Computed values

| crystal | symmetry | functional | remark | net moment per formula unit [μB] |
|---|---|---|---|---|
| pyrochlore erbium titanate | - | HSE06 | 4f moments left out | 0.00 |
| CdAlCrS4 | Imma, orthorhombic | WC | another spin order may be lower | 3.00 |
| V5WFe4 | P4/mmm, tetragonal | TM | doubtful; another spin order may be lower | 2.65 |
| rocksalt zinc oxide | Fm-3m, cubic | r²SCANh | - | 0.00 |
| K2Li2HfTe4 | C2/m, monoclinic | r2SCAN | - | 0.00 |
| TlCuBiCl6 | C2 | PBEsol | other calculations of this phase find no net moment | 1.00 |
| MoGeAs | Cm, monoclinic | r2SCAN | - | 0.00 |
| La2FeNiSi2 | Pccm, orthorhombic | r2SCAN | - | 0.00 |
| SnS2O6F2 | P21/c, monoclinic | PBE0 | - | 0.00 |
| BiMnO3 (bismuth manganite) | R3, rhombohedral | PBEsol | not the ground state | 1.0 |
| SrCaF4 | I41/amd, tetragonal | r2SCAN | - | 0.00 |
| Sr2TaVO6 | I4/m, tetragonal | r²SCAN+U | - | 0.00 |
| CrVO4-type InPO4 | Cmcm | r²SCAN+rVV10 | - | 0.00 |
| Cr5Al | P4/mmm, tetragonal | PBEsol | doubtful; another spin order may be lower | 2.47 |
| NpHI2 | Cm, monoclinic | r²SCAN+rVV10 | - | 0.00 |
| CuGa5S8 | P-42m | r²SCAN+rVV10 | - | 0.00 |
| NaSbTe2 | Cc, monoclinic | r²SCAN+rVV10 | - | 0.00 |
| Li5InAs2Te | I-4m2, tetragonal | r²SCANh | - | 0.00 |
| Na2Au6Zn11 | R-3m, rhombohedral | r2SCAN | - | 0.00 |
| MgVMo3N6 | P-6c2, hexagonal | PBEsol | - | 1.01 |
| FeTaTe4 | C2/m, monoclinic | r²SCAN+rVV10 | - | 0.00 |
| OsMoN4H2 | Pm, monoclinic | r²SCAN+rVV10 | - | 0.00 |
| ScHfTe4I | Pmm2, orthorhombic | r²SCAN+rVV10 | - | 0.00 |
| TiVPd8 | P4/m, tetragonal | r2SCAN | another spin order may be lower | 2.54 |